CsIrS₂ (P3̄m1) by LDA => calculated energy gap 1.07 eV
ScTa₂Ru₃ (P4/mmm) by r2SCAN => optical dielectric constant (real part, 633 nm) 13, imaginary part of the dielectric function at 633 nm 22
olivine-type Mg₂GeS₄, hole-type charge carriers by r²SCAN + SOC => peak τ-scaled power factor σS²/τ at 300 K 10 ×10¹⁰ W/(m K² s), peak τ-scaled power factor σS²/τ at 600 K 25 ×10¹⁰ W/(m K² s), peak τ-scaled power factor σS²/τ at 900 K 33 ×10¹⁰ W/(m K² s)
CsVN2 (Fd-3m) by r2SCAN => calculated energy gap 0.76 eV
Bi₃CuS₅ (C2/m) by r²SCAN + SOC (remark: The undoped crystal's own electrons and holes change the coefficient by 10 μV/K or more up to 10¹⁹ per cm³ at 300 K, up to 10²⁰ at 600 K and up to 10²⁰ at 900 K, and the second set's often at heavier doping and lower temperature too. Those values, of which some even have their sign reversed, hang on the gap, and on giving electrons and holes the same relaxation time. r2SCAN usually makes a gap too narrow. HSE06 gives these bands a gap of 0.38 eV) => undoped electrical conductivity over relaxation time along the third principal axis at 300 K 0.14 ×10¹⁸ per Ω m s, undoped electrical conductivity over relaxation time along the third principal axis at 600 K 0.52 ×10¹⁸ per Ω m s, undoped electrical conductivity over relaxation time along the third principal axis at 900 K 0.89 ×10¹⁸ per Ω m s
Cd₅TeS₄ (R3m), 300 K by r²SCAN+rVV10 => median group velocity of heat-carrying phonons along the direction of lowest thermal conductivity 1.1 km/s, τ_median of heat carriers along the axis of smallest κ 46 ps
YZr₃Al₈ (P3m1) by r2SCAN => mean atomic volume 18.2 Å³/atom
K₂Sc₆Te₉ (P6̄2m) by r²SCAN+rVV10 => magnetization M 0.00 Bohr magnetons per atom